Calculated properties

With r2SCAN+rVV10, we obtain for Ba6Nb5S17 (P1) a stiffness coefficient c24 of -6.4 GPa, a stiffness coefficient c25 of 7.1 GPa, a stiffness coefficient c26 of -6.5 GPa, a stiffness coefficient c34 of -3.4 GPa, a stiffness coefficient c35 of -4.1 GPa and a stiffness coefficient c36 of 7.2 GPa.

With r2SCAN, we obtain for a (021) slab of orthorhombic H₄LiPd₃ (No. 55) a workfunction of 4.56 eV.

Calculations on trigonal ScSiTe₃ (No. 162) with r2SCAN+rVV10 yield a ΔE_hull of 0.0 meV per atom, a cohesive energy of 4.11 eV/atom, a density of 4.95 g/cm3 and a formation enthalpy with spin-orbit coupling of -0.795 eV/atom.

With r2SCAN, we obtain for rhombohedral magnesium sulfide (No. 160) a bulk modulus divided by modulus of rigidity of 2.84, a longitudinal speed of sound of 6.53 km/s, a transverse sound velocity of 3.20 km/s, an average acoustic velocity of 3.59 km/s, a Debye temperature θD of 377 K and a κph,min of 0.90 W/mK.

With r2SCAN+rVV10, we obtain for a (401̄) slab of monoclinic SnTe₄Y₂ (No. 12) (terminated by a half-occupied layer of Sn over Te) a specific surface energy of 0.36 J/m².

With r2SCAN, we obtain for monoclinic GdO₆SbSr₂ (No. 14) a mean Bader charge on strontium atoms of 1.62 e, a mean Bader charge on gadolinium atoms of 2.13 e, a mean Bader charge on antimony atoms of 3.04 e and a mean Bader charge on oxygen atoms of -1.40 e.

Calculations on MnSc2ZrS6 (R3) with r2SCAN yield a bulk modulus K of 83 GPa.

Calculations on CoSnF4 (C2) with r2SCAN+U yield a net magnetic moment μ of 0.00 μB per atom.

Calculations on AuSnGeTe3 (P21/m) with r2SCAN+rVV10 yield a calculated bandgap energy of 0.00 eV.

Calculations on hexagonal BaNi (No. 194) with SevenNet-0 (machine-learned potential) yield a lowest optical phonon frequency at Γ (imaginary shown as negative) of -139.9 cm⁻¹.

With LAK, we obtain for rhombohedral Hf₂Mo₃Nb (No. 166) a D(E) averaged from about 0.2 eV below to about 0.2 eV above EF of 0.596 states/eV per atom.

Calculations on Rh3Al4 (R-3m) with r2SCAN yield a perceptual lightness L* of 79, a colour parameter a* of -1, a CIELAB b* of 3 and a metric chroma C*ab of 4.

With r2SCAN shifted to the HSE06 gap, we obtain for monoclinic Cu₂Zn(SO₃)₂·2H₂O (No. 14) a direct absorption onset at α = 1 μm⁻¹ of 5.71 eV, a calculated onset–gap separation (E_onset − E_gap) of 0.19 eV, a direct absorption onset at α = 10 μm⁻¹ of 5.78 eV, a linear absorption coefficient (direct transitions, 589 nm) of 0.00 per μm and an ideal solar conversion efficiency of a 0.5 micron thick PV cell without phonon-assisted absorption of 0.0 %.

With r2SCAN, we obtain for monoclinic Ga₃PtSr₃ (No. 12) a stiffness coefficient c44 of 21.1 GPa, a stiffness coefficient c55 of 26.8 GPa, a stiffness coefficient c66 of 17.6 GPa, a stiffness coefficient c15 of 1.5 GPa, a stiffness coefficient c25 of 5.6 GPa and a stiffness coefficient c35 of -1.7 GPa.

Calculations on R-3c LaAlO3(10-14) on Fm-3m K2O(110), fit 2 with r2SCAN+rVV10 with HSE06 band edges yield a valence band offset of LaAlO₃ with respect to K₂O of -1.76 eV and a conduction band offset of LaAlO₃ with respect to K₂O of 0.264 eV.

With r2SCAN, we obtain for monoclinic Al₂CoSi₂ (No. 12) a bulk resistivity times mean free path along the axis where the product is largest of 25.6 ×10⁻¹⁶ Ω m².